DFT results

r²SCAN run on Ni6SiTe2 [I4mm] finished: (ρλ)_max (worst transport axis) = 42.4 ×10⁻¹⁶ Ω m², spin polarization of the current = 14 %
r²SCAN run on Ag5La4Ba [No. 123] finished: (ρλ)_max (worst transport axis) = 28.2 ×10⁻¹⁶ Ω m²
r²SCAN run on Pt6Ni5V [No. 65] finished: (ρλ)_max (worst transport axis) = 11.9 ×10⁻¹⁶ Ω m², spin polarization of the current = 19 %
r²SCAN run on YNb4S8 [P63/mmc] finished: (ρλ)_max (worst transport axis) = 154 ×10⁻¹⁶ Ω m², spin polarization of the current = 9 %